Computed values

orthorhombic CoTe2 (Pnnm) was studied in r2SCAN, where its density of states at the Fermi level equals 0.25 per eV per atom.

Within r2SCAN, Sr3CaMg3 (Cmmm) is found to have a density of states at the Fermi level of 0.78 per eV per atom.

Sc2Pd2Ga (C2/c) was studied in r2SCAN, where its density of states at the Fermi level equals 0.61 per eV per atom.

Within r2SCAN, PrCrGe3 (P63/mmc) is found to have a density of states at the Fermi level of 0.24 per eV per atom.

Within r2SCAN, Mg6Zn5Sn (Immm) is found to have a density of states at the Fermi level of 0.32 per eV per atom.

CeEuAu2 (P21/m) was studied in r2SCAN, where its density of states at the Fermi level equals 0.86 per eV per atom.

Within r2SCAN, LaCu4Ga (Cmmm) is found to have a density of states at the Fermi level of 0.48 per eV per atom.

Hf2ZrIrN (Cmcm) was studied in r2SCAN, where its density of states at the Fermi level equals 0.42 per eV per atom.

Within r2SCAN, MgRh14Cu (P4/mmm) is found to have a density of states at the Fermi level of 1.32 per eV per atom.

ZrNi2Ga5 (I4/mmm) was studied in r2SCAN, where its density of states at the Fermi level equals 0.31 per eV per atom.

MgNi2Al (Fm-3m) was studied in r2SCAN, where its density of states at the Fermi level equals 0.54 per eV per atom.

Within r2SCAN, La2Ag3Zn4Al (P-4m2) is found to have a density of states at the Fermi level of 0.67 per eV per atom.